Formula; Space group; Functional; Result
SrCaSn; Pnma; GGA-PBEsol; "unit cell volume 405.5 Å³; number of atoms in the cell 12"
Sr3Ga; P4/mmm; r²SCAN; "unit cell volume (Z = 1) 167.4 Å³; volume per atom 41.84 Å³"